Computed values

At the r2SCAN+rVV10 with HSE06 band edges level, ZnSiAs₂(110) on a BeTe(110) substrate (remark: not checked against measurements) shows a VBM of ZnSiAs₂ relative to BeTe of 0.20 eV and a CBM of ZnSiAs₂ relative to BeTe of -0.49 eV.

According to r²SCAN, Ba₂(BO₃)I in P3̄m1 has a rate of change of band-gap energy with temperature at room temperature of -1.03 meV/K, a zero-point motion correction to the bandgap of -380 meV, an Eg(300 K) − Eg(static lattice) of -593 meV, a ΔEg (0 K → 300 K) of -213 meV and an average high-frequency dielectric constant ε∞ of 3.30.

According to r2SCAN+rVV10, OsP₂(101) deposited on Si(100) has an ideal work of separation (W_sep) of 2.60 J/m^2, a minimum distance across the interface d_min of 2.19 Å and an interface dipole of 0.0486 eV.

At the r2SCAN+U level, BaCo₂O₄ in Pmmn shows an elastic stiffness C11 of 278 GPa, an elastic stiffness C12 of 67.8 GPa, an elastic stiffness C13 of 93.9 GPa, an elastic stiffness C22 of 302 GPa, an elastic stiffness C23 of 76.2 GPa and an elastic stiffness C33 of 287 GPa.

At the r²SCAN level, K₂N₂Cl in C2/m shows a shortest interatomic distance of 1.166 Å.

At the r²SCAN level, LaZnAlGe₂ in P3m1 shows a D(EF) of 0.10 per eV per atom.

According to r2SCAN+rVV10, P-3m1 Ag2F(01-11) on R-3m RbNdS2(10-14) (remark: this method failed a lab check: work of separation) has an ideal work of separation (W_sep) of 0.94 J/m^2.

At the LDA (VWN) level, NiPt₂ in Cmmm shows a near-Fermi-level density of states (DOS, window half-width ≈ 0.2 eV) of 1.791 states/eV per atom, an electron spin polarization in an energy window around EF of -33.53 % and a max. atomic spin moment ms of 0.578 μ_B.

According to r²SCAN, Li3AlGeO5 in Pna21 has a closest Ge–O contact distance of 1.72 Å, a closest Al–O contact distance of 1.76 Å and a closest Li–O contact distance of 1.88 Å.

At the r2SCAN+U level, Mg7NiSi4O16 in P-1 shows a root mean square displacement (RMSD) of Si along the crystallographic a axis at 298 K of 0.052 Å, an rms displacement of Si along the b axis at 298 K of 0.061 Å, a root mean square atomic displacement (Si, ∥ c, 298 K) of 0.062 Å, a root mean square displacement (RMSD) of O along the crystallographic a axis at 298 K of 0.066 Å, an rms displacement of O along the b axis at 298 K of 0.072 Å and a root mean square atomic displacement (O, ∥ c, 298 K) of 0.074 Å.

At the r²SCAN level, NdCu₂Al₅ in Immm shows an energy released on reaction with solid magnesium of 0.14 eV per Mg atom and a weight gain in the first step of magnesium uptake of 6.0 %.

According to r²SCAN, Sc₆CrSb₂ in P6̄2m has a free-carrier plasma frequency of 1.53 eV, a root-mean-square Fermi velocity of 2.87 ×10⁵ m/s, a ρ·λ of 62.8 ×10⁻¹⁶ Ω m², a lowest plasma frequency ωp of 1.16 eV, a Drude plasma energy (maximum over directions) of 2.08 eV and a ρλ along the most favorable axis of 35.1 ×10⁻¹⁶ Ω m².